Simulation summary

crystal; space group; system; functional; remark; result; expt.
ferroelectric LiNbO3; R3c; neutral F interstitial, 40-atom cell; hybrid DFT (HSE06); doubtful; calculated largest energy gap near the Fermi level 2.629 eV; undoped LiNbO3 (R3c): band gap 4.0 eV (approximate)
cubic gallium monoarsenide; -; complex of substitutional indium on the gallium site and substitutional silicon on the arsenic site; hybrid DFT (HSE06); In_Ga–Si_As(0) may not be converged; "transition level ε(0/1-) measured from the VBM 0.11 eV; transition level ε(0/1-) measured down from the CBM 1.24 eV"; -
normal spinel dimagnesium titanate; -; substitutional fluorine on the oxygen site, in the growth that favours it most; r²SCAN with HSE06 band edges; -; "energy of formation for net charge +1 with the electron chemical potential at the VBM -3.40 eV; energy of formation for net charge 0 with the electron chemical potential at the VBM 1.12 eV; energy of formation for net charge -1 with the electron chemical potential at the VBM 6.52 eV"; -
Cd2Hg3STe4; Cm; -; hybrid DFT (HSE06); -; calculated smallest valence-to-conduction band gap at the same k-point 0.375 eV; -
PtOF2; Pca21; interstitial O; DD-RSH-CAM; -; "transition level ε(1+/0) measured from the VBM 1.34 eV; transition level ε(1+/0) measured down from the CBM 2.27 eV"; -
LaHO; P4/nmm; at 600 K; DFT (r2SCAN); -; "ω at 50% κ_ph accumulation (100 nm grains) 67 cm⁻¹; ω at 90% κ_ph accumulation (100 nm grains) 136 cm⁻¹"; -
Ag3Zn5; Cmmm; -; DFT (r2SCAN); -; "plasma frequency 8.89 eV; Fermi-surface rms average of v_F 14.3 ×10⁵ m/s; ρλ 9.09 ×10⁻¹⁶ Ω m²; lowest free-carrier plasma energy 8.58 eV; ħω_p (max) 9.06 eV; ρλ product along the best axis 8.75 ×10⁻¹⁶ Ω m²"; -
MgZrBi; P4/nmm; -; DFT (r2SCAN); -; energy below which phonons contribute half of the electrical resistivity at 77 K 17 meV; -
AcPtGeO6; P312; -; DFT (r2SCAN); -; "V_zz(Ac) -34.0 ×10²¹ V/m²; Ac quadrupolar asymmetry parameter η_Q 0.19; V_zz(Ge) 3.71 ×10²¹ V/m²; Ge quadrupolar asymmetry parameter η_Q 0.24; Ge quadrupolar coupling constant C_Q (absolute value) 17.6 MHz; highest nuclear quadrupole resonance frequency of germanium 2.91 MHz"; -
LaHfSbO6; P312; -; DFT (r2SCAN); -; "elastic constant C11 263 GPa; elastic constant C12 130 GPa; elastic constant C13 94.6 GPa; elastic constant C33 153 GPa; elastic constant C44 57.8 GPa; elastic constant C15 19.7 GPa"; -
BaPt2P3; P21/c; at 300 K; DFT (r2SCAN); -; "ω at 50% κ_ph accumulation (100 nm grains) 81 cm⁻¹; ω at 90% κ_ph accumulation (100 nm grains) 158 cm⁻¹"; -
Pb2HgF6; Cmce; -; derived from DFT (r²SCAN); -; band gap of the r2SCAN starting point for G0W0 3.11 eV; -
HfMoAl; Amm2; -; DFT (r2SCAN); -; formation energy from the elements -0.35 eV per atom; -
Ni5Cu2Zn; I4/mmm; -; DFT (r2SCAN); -; "elastic constant C11 245 GPa; elastic constant C12 164 GPa; elastic constant C13 166 GPa; elastic constant C33 239 GPa; elastic constant C44 123 GPa; elastic constant C66 105 GPa"; -
MnCu4Al; Cmmm; -; DFT (r2SCAN); -; "ε_1 at 633 nm -5.9; imaginary permittivity ε″ at 633 nm 13"; -
Ca4Mg2As2BiSb; Cm; -; DFT-LDA; doubtful; conduction-band effective mass 0.29 m₀; -
Mg2SnSiP4; I-4; vacant magnesium site, site 2c at 0 0.5 0.25; hybrid DFT (HSE06); further charges may be stable; "transition level ε(4+/2+) measured from the VBM 0.11 eV; transition level ε(4+/2+) measured down from the CBM 2.24 eV; transition level ε(2+/1-) measured from the VBM 0.87 eV; transition level ε(2+/1-) measured down from the CBM 1.48 eV; transition level ε(1-/2-) measured from the VBM 1.06 eV; transition level ε(1-/2-) measured down from the CBM 1.28 eV"; -
CsCuS6; P-1; on the r2SCAN+rVV10 structure; DD-RSH-CAM with spin-orbit coupling; -; calculated E_g (direct) 2.84 eV; band gap 2.2 eV
Fe5Co4Ge; R-3m; -; r²SCAN, with independent particles; -; "extinction coefficient k of the film at 365 nm 3.03; real part of the film's complex refractive index at 365 nm 2.44"; -
C13H9MnNO5; Imma; -; r²SCAN+rVV10; -; "mean net atomic charge of N from Bader analysis -0.74 e; mean net atomic charge of H from Bader analysis 0.09 e; mean net atomic charge of Mn from Bader analysis 1.63 e; mean net atomic charge of C from Bader analysis 0.32 e; mean net atomic charge of O from Bader analysis -1.18 e"; -
Ta2InB; P63/mmc; -; DFT (r2SCAN); -; "electron occupation of the 5d subshell per tantalum atom 3.9; Ta 5d-band center vs. E_F (occupied states) -2.73 eV; electron occupation of the 5s subshell per indium atom 1.1; In 5s-band center vs. E_F (occupied states) -5.80 eV; electron occupation of the 5p subshell per indium atom 2.2; In 5p-band center vs. E_F (occupied states) -3.24 eV"; -
non-crystalline Si0.91B0.09OxNy (N/(N+O) = 0.9); -; -; r²SCAN with HSE06's shift; a learned potential made the glass; "calculated Tauc bandgap E_g 4.324 eV; n (λ = 633 nm) 1.993"; -
MnRuFeAl; R3m; neutral vacant manganese site, 32-atom cell, from the pure elements; DFT (r2SCAN); doubtful: it includes the strain energy of another functional's geometry; E_form 2.05 eV; -
RuAsTe; P21/c; -; DFT (r2SCAN); -; "hull distance 0.0 meV/atom; crystal binding energy relative to isolated atoms 4.29 eV per atom; ρ_calc 8.43 g/cm^3; formation energy with SOC -0.468 eV per atom"; density 8.58 g/cm³ (arsenopyrite type, 298 K, X-ray density)